Simulation summary

Ni$_{5}$V$_{4}$ (#139); DFT (PBEsol); unit cell volume: 205.0 Å³; number of atoms in the cell: 18; volume per atom: 11.39 Å³
Cr2IrAu5 (I4/mmm); r2SCAN meta-GGA; unit cell volume: 261.1 Å³; number of atoms in the cell: 16; volume per atom: 16.32 Å³
PdBaSb$_{2}$ (#63); PET-MAD-S 1.6 (machine-learned potential); unit cell volume: 454.0 Å³; number of formula units Z: 4
NiNa$_{3}$O$_{3}$ (#7); r2SCAN meta-GGA; unit cell volume (14 atoms): 189.7 Å³